| crystal | space group | method | result |
|---|---|---|---|
| TiAg₂I₆O₁₈ | R3̄ | r2SCAN | conventional cell volume (hexagonal axes, Z = 3) 1171 Å³ |
| CsKSi2 | P23 | r2SCAN | unit-cell volume 2294 Å³; number of formula units Z 16 |
| CdMgLi₂Sb₂ | I4̄2d | rev-vdW-DF2 | conventional cell volume 589.9 Å³; number of atoms in the cell 24 |
| Cd2Mg2STe2Se | Amm2 | MS0 | conventional cell volume 477.5 Å³; number of formula units Z 2 |